the hexagonal BN (0001)/NaYS2 (0001) heterointerface was studied in r²SCAN+rVV10 with HSE06 band edges, where its valence band offset of BN with respect to NaYS2 equals -3.10 eV and its conduction band offset of BN with respect to NaYS2 equals -0.768 eV.
the ε-GaSe (0001)/WSe2 (0001) heterointerface was studied in r²SCAN+rVV10 with dielectric-dependent hybrid r²SCAN band edges (remark: this method missed its lab check), where its valence band offset of GaSe with respect to WSe2 equals -0.54 eV and its conduction band offset of GaSe with respect to WSe2 equals 0.23 eV.
the Si (110)/Ge (110) heterointerface, fit 3 was studied in r²SCAN+rVV10, where its valence band offset of Si with respect to Ge equals -0.86 eV. In experiments on the interface of Ge with Si, the valence band offset is 0.78 eV (Ge's edge is the higher, unstrained, derived from SiGe alloys assuming core levels as reference, spatially resolved EELS).
the WSe2 (0001)/InGaO3 (0001) heterointerface was studied in r²SCAN+rVV10 with HSE06 band edges, where its valence band offset of WSe2 with respect to InGaO3 equals 2.67 eV and its conduction band offset of WSe2 with respect to InGaO3 equals 0.79 eV.
I-42d MgGeAs2(110) on I-42d CdSnP2(110) was studied in r²SCAN+rVV10 (remark: not checked against measurements), where its valence band offset of MgGeAs2 with respect to CdSnP2 equals -0.02 eV and its conduction band offset of MgGeAs2 with respect to CdSnP2 equals 0.37 eV.
the PbS (100)/NaI (100) heterointerface was studied in r²SCAN+rVV10 with HSE06 band edges, where its valence band offset of PbS with respect to NaI equals 2.01 eV.
Within r²SCAN+rVV10 with HSE06 band edges, the ZnRh2O4 (111)/InF3 (01-12) heterointerface is found to have a valence band offset of ZnRh2O4 with respect to InF3 of 4.41 eV and a conduction band offset of ZnRh2O4 with respect to InF3 of 0.905 eV.
the Cu3VS4 (110)/WS2 (0001) heterointerface was studied in r²SCAN+rVV10 with HSE06 band edges, where its valence band offset of Cu3VS4 with respect to WS2 equals 0.63 eV and its conduction band offset of Cu3VS4 with respect to WS2 equals 1.13 eV.
the ZnSnP2 (101)/CuAlSe2 (101) heterointerface, fit 2 was studied in r²SCAN+rVV10 with dielectric-dependent hybrid r²SCAN band edges (remark: this method missed its lab check), where its valence band offset of ZnSnP2 with respect to CuAlSe2 equals 0.45 eV.
Within HSE06, the Ge (110)/Ga2AsP (112) [zincblende (110)] heterointerface, fit 2 (remark: not checked against measurements) is found to have a valence band offset of Ge with respect to Ga2AsP of 0.82 eV.
Fm-3m LiCl(100) on P42/nmc HfO2(001) was studied in r²SCAN+rVV10 with HSE06 band edges, where its valence band offset of LiCl with respect to HfO2 equals 0.258 eV and its conduction band offset of LiCl with respect to HfO2 equals 1.85 eV.
Within r²SCAN+rVV10 with HSE06 band edges, the Pb2O3 (10-1)/BeO (10-10) heterointerface is found to have a valence band offset of Pb2O3 with respect to BeO of 1.69 eV and a conduction band offset of Pb2O3 with respect to BeO of -5.91 eV.
Within r²SCAN+rVV10 with HSE06 band edges, the ZnWO4 (010)/BaNiO3 (11-20) heterointerface is found to have a valence band offset of ZnWO4 with respect to BaNiO3 of 0.0389 eV and a conduction band offset of ZnWO4 with respect to BaNiO3 of 1.19 eV.
Within r²SCAN+rVV10 with HSE06 band edges, the Cu2SiSe3 (010)/InAs (110) heterointerface is found to have a valence band offset of Cu2SiSe3 with respect to InAs of -0.09 eV and a conduction band offset of Cu2SiSe3 with respect to InAs of 1.03 eV.
the Zr2N2S (0001)/Sr3V2O8 (0001) heterointerface was studied in r²SCAN+rVV10 with HSE06 band edges, where its valence band offset of Zr2N2S with respect to Sr3V2O8 equals 2.77 eV and its conduction band offset of Zr2N2S with respect to Sr3V2O8 equals -1.03 eV.
the Ca3Ti2O7 (100)/SrO2 (001) heterointerface was studied in r²SCAN+rVV10 with HSE06 band edges, where its valence band offset of Ca3Ti2O7 with respect to SrO2 equals 0.223 eV and its conduction band offset of Ca3Ti2O7 with respect to SrO2 equals -0.449 eV.
the Si2N2O (110)/ferroelectric orthorhombic ZrO2 (110) heterointerface, fit 3 was studied in r²SCAN+rVV10 with HSE06 band edges, where its valence band offset of Si2N2O with respect to ZrO2 equals 0.913 eV and its conduction band offset of Si2N2O with respect to ZrO2 equals 2.06 eV.
Within r²SCAN+rVV10 with HSE06 band edges, the MgO (100)/Bi2Se3O10 (11-1) heterointerface is found to have a valence band offset of MgO with respect to Bi2Se3O10 of 1.09 eV.
the CuAlSe2 (110)/cubic GaN (110) heterointerface was studied in r²SCAN+rVV10 with HSE06 band edges, where its valence band offset of CuAlSe2 with respect to GaN equals 1.37 eV and its conduction band offset of CuAlSe2 with respect to GaN equals 0.672 eV.
the ZnAl2Te4 (100)/GaP (100) heterointerface was studied in r²SCAN+rVV10 with HSE06 band edges, where its valence band offset of ZnAl2Te4 with respect to GaP equals 0.03 eV and its conduction band offset of ZnAl2Te4 with respect to GaP equals 0.01 eV.
the Ca2SiO4 (100)/AgTaF6 (102) heterointerface was studied in r²SCAN+rVV10 with HSE06 band edges, where its valence band offset of Ca2SiO4 with respect to AgTaF6 equals -0.155 eV and its conduction band offset of Ca2SiO4 with respect to AgTaF6 equals 0.576 eV.
the KBr (100)/CdZnTe2 (100) [zincblende (110)] heterointerface was studied in r²SCAN+rVV10 with HSE06 band edges, where its valence band offset of KBr with respect to CdZnTe2 equals -1.99 eV and its conduction band offset of KBr with respect to CdZnTe2 equals 2.00 eV.
the CoAl2O4 (111)/MgB9N (0001) heterointerface was studied in r²SCAN+rVV10 with HSE06 band edges, where its valence band offset of CoAl2O4 with respect to MgB9N equals -1.39 eV and its conduction band offset of CoAl2O4 with respect to MgB9N equals 1.35 eV.
Within r²SCAN+rVV10 with HSE06 band edges, I-42d CuAlS2(110) on Pnma Sb2S3(101) is found to have a valence band offset of CuAlS2 with respect to Sb2S3 of 0.29 eV and a conduction band offset of CuAlS2 with respect to Sb2S3 of 1.64 eV.